Formula; Symmetry; Theory; Magnetisation μ0M [T]; Spin polarisation P(EF) [%]; measured
ScNi7; Fm-3m; r²SCAN; 0.43; -57; -
Co₃Si; Cmcm; r²SCAN; 0.95; -3; -
FeCo4; I4/m; r²SCAN; 2.20; -64; Fe0.2Co0.8 (alloy): saturation moment per atom = 1.95 μB
Rh₆FeCr; P4/mmm; r²SCAN; 0.24; -32; -